DFT results

Calculations on GaZnRhMg (space group F-43m) with optB88-vdW yield a lowest zone-center optical phonon frequency (negative if imaginary) of 112.1 1/cm.
Calculations on MgYZn2Ga (space group I-4m2) with HSE06 hybrid DFT yield a lowest zone-center optical phonon frequency (negative if imaginary) of 92.40 1/cm.
With r2SCAN meta-GGA, we obtain for ZnHg2Se2Te (space group I-4m2) a lowest zone-center optical phonon frequency (negative if imaginary) of 13.78 1/cm.
Calculations on AlGa2N2As (space group P3m1) with PET-MAD-S 1.6 (machine-learned potential) yield a lowest zone-center optical phonon frequency (negative if imaginary) of 48.06 1/cm.